DFT results

Within r2SCAN+SOC, Ru1 V3 (No. 63) is found to have a volume of the unit cell (16 atoms) of 210.5 Å³.